Calculated properties

Formula, Space group, Case, Functional, Remark, Result
BaPdSn2Si, I4mm, -, DFT (r2SCAN), -, resistivity times mean free path along worst axis 23.4 ×10⁻¹⁶ Ω m²
Mg6IrAg3, P21/m, -, DFT (r2SCAN), -, volume 18 Å³/atom
Mg2Pd, I4/mmm, -, DFT-PBEsol, -, formation energy -0.5 eV/atom
ZrTiPdCu, P4mm, -, DFT (r2SCAN), "metallic, and in good metals electrons carry most of the heat", bulk over shear modulus 2.36; longitudinal sound speed 5.30 km/s; transverse sound speed 2.76 km/s; mean sound speed 3.09 km/s; Debye temperature 362 K; minimum lattice thermal conductivity 0.93 W/(m K)
Mg2SnSiP4, I-4, "neutral Si vacancy, Si-rich", DFT (r2SCAN), ends as P on Si's site beside a vacancy of P, change of net moment 0.0 μB
YRh2Al, Fm-3m, -, DFT (r2SCAN), -, nearest neighbours (Rh–Al) 2.78 Å; nearest neighbours (Y–Rh) 2.78 Å
Ti3InAl2, P4/mmm, "(110) surface, 6.1 Å slab", DFT (r2SCAN), -, work function 4.2 eV
Ta3Os, Pm-3n, -1.5% uniaxial strain along [110], DFT (r2SCAN), -, "density of states within about 0.2 eV of the Fermi level 0.555 states/eV per atom; energy relative to the unstrained cell 3.352 meV/atom; uniaxial stress, positive in tension -4.156 GPa"